Crystal & Symmetry & Functional & Remark & Result & observed \\
\hline
Na$_{3}$MnCr$_{2}$O$_{6}$ (sodium manganese chromium oxide) & C2/m & r2SCAN+U & - & energy above hull 22 meV/atom; density 4.35 g/cm³ & - \\
GdNpPO & Pmc2$_{1}$ & r²SCAN & - & energy above hull 277 meV/atom; cohesive energy 5.72 eV/atom; density 7.80 g/cm³; formation energy with spin-orbit coupling -2.027 eV/atom & - \\
CsRbAu$_{4}$P$_{2}$ (cesium rubidium gold phosphide) & I$\bar{4}$m2 & r2SCAN+rVV10 & - & energy above hull 25 meV/atom; cohesive energy 3.40 eV/atom; density 7.01 g/cm³; formation energy with spin-orbit coupling -0.402 eV/atom & - \\
RaYb$_{2}$CoO$_{5}$ (radium ytterbium cobalt oxide) & Immm & r2SCAN+U & One compound that might be among its lowest competing phases, RaYbCo4O7 (structure by analogy, space group P31c, with 26 atoms in its primitive cell), went uncalculated, so the energy above the hull may be too low & energy above hull 17 meV/atom & - \\
Cd$_{2}$PdCl$_{6}$ (cadmium palladium chloride) & C2/c & r2SCAN+rVV10 & - & energy above hull 77 meV/atom; cohesive energy 2.78 eV/atom; density 3.90 g/cm³ & - \\
CaZrF$_{6}$ (calcium hexafluorozirconate) & Cmme & r²SCAN & - & energy above hull 18 meV/atom; cohesive energy 5.76 eV/atom; density 3.98 g/cm³ & - \\
Tl2AgNbSe4 & Fddd & r2SCAN+rVV10 & - & energy above hull 4 meV/atom; cohesive energy 3.78 eV/atom; density 6.62 g/cm³; formation energy with spin-orbit coupling -0.561 eV/atom & - \\
C$_{2}$H$_{4}$N$_{6}$O & Pnn2 & r2SCAN+rVV10 & - & energy above hull 312 meV/atom; cohesive energy 4.39 eV/atom; density 1.72 g/cm³ & - \\
KNaHgTe2 & I-4m2 & r2SCAN+rVV10 & - & energy above hull 21 meV/atom; cohesive energy 2.36 eV/atom; density 5.28 g/cm³; formation energy with spin-orbit coupling -0.801 eV/atom & - \\
K2NaNpO4 & P2/m & r2SCAN+U & - & energy above hull 0.0 meV/atom; density 5.23 g/cm³ & - \\
K$_{2}$ZrI$_{4}$Cl$_{2}$ & C2/m & r2SCAN+rVV10 & - & energy above hull 17 meV/atom; cohesive energy 3.48 eV/atom; density 3.83 g/cm³; formation energy with spin-orbit coupling -1.660 eV/atom & - \\
CaMg$_{30}$CoO$_{32}$ (calcium magnesium cobalt oxide) & P4/mmm & r2SCAN+U & - & energy above hull 17 meV/atom; density 3.68 g/cm³ & - \\
Zn(NO$_{3}$)$_{2}$ (zinc(II) nitrate) & Pa$\bar{3}$ & r²SCAN & - & energy above hull 6 meV/atom; cohesive energy 3.70 eV/atom; density 3.00 g/cm³ & - \\
Fr2TlZrOF5 & I4mm & r²SCAN & - & energy above hull 16 meV/atom; density 6.48 g/cm³; formation energy with spin-orbit coupling -3.103 eV/atom & - \\
Fr$_{4}$InSbCl$_{12}$ & P4/mmm & r2SCAN+rVV10 & - & energy above hull 0.0 meV/atom; density 4.55 g/cm³; formation energy with spin-orbit coupling -1.760 eV/atom & - \\
KCu$_{2}$(SO$_{4}$)$_{2}$(OH)·H$_{2}$O & Cm & r²SCAN & - & energy above hull 0.0 meV/atom; cohesive energy 4.12 eV/atom; density 3.42 g/cm³ & - \\
intermetallic BaPbSn & P3m1 & r²SCAN & - & energy above hull 7 meV/atom; cohesive energy 3.37 eV/atom; density 6.92 g/cm³; formation energy with spin-orbit coupling -0.673 eV/atom & - \\
C$_{6}$H$_{6}$N$_{6}$S & P2$_{1}$/c & r2SCAN+rVV10 & - & energy above hull 334 meV/atom; cohesive energy 4.70 eV/atom; density 1.65 g/cm³ & - \\
Sr4Al6WO16 & I-43m & r²SCAN & - & energy above hull 22 meV/atom; cohesive energy 6.25 eV/atom; density 3.65 g/cm³; formation energy with spin-orbit coupling -3.205 eV/atom & - \\
NH4La(C2O4)(SO4)·H2O & P21/c & r2SCAN+rVV10 & - & energy above hull 24 meV/atom; cohesive energy 4.87 eV/atom; density 2.93 g/cm³ & - \\
chalcopyrite LISe & - & r2SCAN+rVV10 & - & energy above hull 0.0 meV/atom; cohesive energy 3.44 eV/atom; density 4.49 g/cm³ & LiInSe2 (orthorhombic, Pna21): density 4.47 g/cm³ \\
K4RaH6 & Cmcm & r²SCAN & - & energy above hull 36 meV/atom; cohesive energy 2.04 eV/atom; density 2.57 g/cm³; formation energy with spin-orbit coupling -0.323 eV/atom & - \\
MgAlH5 & C2221 & r²SCAN & - & energy above hull 9 meV/atom; cohesive energy 2.57 eV/atom; density 1.50 g/cm³ & - \\
CsSmSiS$_{4}$ & P2$_{1}$2$_{1}$2$_{1}$ & r2SCAN+rVV10 & 4f levels left out & energy above hull 0.0 meV/atom; density 3.87 g/cm³ & CsSmSiS4 (orthorhombic): density 3.814 g/cm³ (single crystal, X-ray density) \\
C15H10F2O & P-1 & r2SCAN+rVV10 & - & energy above hull 247 meV/atom; cohesive energy 5.32 eV/atom; density 1.50 g/cm³ & - \\
Rb$_{4}$VSe$_{4}$ (rubidium vanadium selenide) & P4$_{2}$/nmc & r2SCAN+rVV10 & - & energy above hull 0.0 meV/atom; cohesive energy 3.38 eV/atom; density 3.68 g/cm³ & - \\
K2Mg3SiAs4 & C222 & r2SCAN+rVV10 & - & energy above hull 10 meV/atom; cohesive energy 3.11 eV/atom; density 3.12 g/cm³ & - \\
SrEuCu$_{2}$S$_{2}$F$_{2}$ & P4mm & r²SCAN & - & energy above hull 38 meV/atom; cohesive energy 4.71 eV/atom; density 5.88 g/cm³ & - \\
K2ZrSi3O9·H2O & P212121 & r²SCAN & - & energy above hull 0.0 meV/atom; cohesive energy 5.76 eV/atom; density 2.80 g/cm³ & density 2.79 g/cm³ (umbite, single crystal) \\
Sr$_{3}$ZrV$_{2}$O$_{9}$ (strontium zirconium vanadium oxide) & C2 & r2SCAN+U & - & energy above hull 20 meV/atom; density 5.37 g/cm³ & - \\
CuP$_{3}$O$_{9}$ & P2$_{1}$2$_{1}$2$_{1}$ & r²SCAN & - & energy above hull 31 meV/atom; cohesive energy 4.96 eV/atom; density 3.27 g/cm³ & - \\
CsIn$_{3}$Cl$_{8}$ (cesium indium chloride) & P$\bar{3}$m1 & r2SCAN+rVV10 & - & energy above hull 122 meV/atom; cohesive energy 3.05 eV/atom; density 2.56 g/cm³ & - \\